Computed values

Within r2SCAN+rVV10, C14H12F2MgO6 (P21/c) is found to have a conduction-band effective mass of 8.20 m0.
Within r2SCAN meta-GGA, LiCuZrS₃ (P2₁/m) is found to have a conduction-band effective mass of 0.58 m0.
Within r2SCAN+rVV10, Al₂RhBr₈ (C2/m) is found to have a conduction-band effective mass of 8.80 m0.
Within r2SCAN meta-GGA, ZnSiP (C2/m) is found to have a conduction-band effective mass of 0.30 m0.